Calculated properties

According to r2SCAN, largely disordered Hf3Be on amorphous HfO2 with 4.5 O/nm² between them (remark: a learned potential made the glass) has a metal work function after separation from the dielectric of 3.593 eV.
At the r2SCAN level, the interface between crystalline ZrAlN2 and a-HfSiO4, interfacial oxygen 4.5 nm⁻² (remark: a learned potential made the glass) shows a metal work function after separation from the dielectric of 4.539 eV.
According to r2SCAN, the interface between Mo3Bi and a-Al2O3 (remark: a learned potential made the glass) has a metal work function after separation from the dielectric of 4.087 eV and a W_sep (unrelaxed) of 0.303 J m⁻².
At the r2SCAN level, the interface between Hf3Pt and a-HfO2 (remark: a learned potential made the glass) shows a metal work function after separation from the dielectric of 3.513 eV and a W_sep (unrelaxed) of 3.598 J m⁻².
According to r2SCAN, the interface between crystalline MoW and a-ZrO2, interfacial oxygen 4.5 nm⁻² (remark: a learned potential made the glass) has a metal work function after separation from the dielectric of 5.218 eV and a W_sep (unrelaxed) of 2.751 J m⁻².
At the r2SCAN level, the interface between crystalline Nb3HfN4 and a-Al2O3, interfacial oxygen 4.5 nm⁻² (remark: a learned potential made the glass) shows a metal work function after separation from the dielectric of 5.787 eV.